Q: What does r²SCAN give for Ba4MgZn3 (P4/mmm)?
A: The λ_dip (reflectance) is 670 nm and the reflectance at the dip is 47 %.

Task: estimate the r²SCAN result for RaNbO3 (Pm-3m).
Answer: λ_dip (reflectance) 540 nm and reflectance at the dip 0.0 %